Simulation summary

Q: What does r²SCAN give for Yb2Au (Pnma, #62)?
A: The 5d-projected electron count per Yb site in the occupied bands is 1.7, the centroid of the occupied Yb 5d PDOS (E_F = 0) is -2.43 eV, the 4f-projected electron count per Yb site in the occupied bands is 13.8, the centroid of the occupied Yb 4f PDOS (E_F = 0) is -0.38 eV, the 5d-projected electron count per Au site in the occupied bands is 9.5 and the centroid of the occupied Au 5d PDOS (E_F = 0) is -5.13 eV.

Q: What does r2SCAN+U give for CrNbO4 (Pbcn, #60)?
A: The 3d-projected electron count per Cr site in the occupied bands is 4.0, the occupied Cr 3d band center relative to the valence band maximum is -2.46 eV, the 4d-projected electron count per Nb site in the occupied bands is 2.5, the occupied Nb 4d band center relative to the valence band maximum is -5.02 eV, the 2p-projected electron count per O site in the occupied bands is 4.9 and the occupied O 2p band center relative to the valence band maximum is -3.71 eV.

Q: What does r²SCAN give for LaScCu2 (P4/mmm, #123)?
A: The 3d-projected electron count per Cu site in the occupied bands is 9.7 and the centroid of the occupied Cu 3d PDOS (E_F = 0) is -3.21 eV.

Q: What does r²SCAN give for cubic CaSiO3 perovskite?
A: The 3p-projected electron count per Si site in the occupied bands is 0.9, the occupied Si 3p band center relative to the valence band maximum is -6.55 eV, the 2p-projected electron count per O site in the occupied bands is 5.2 and the occupied O 2p band center relative to the valence band maximum is -3.33 eV.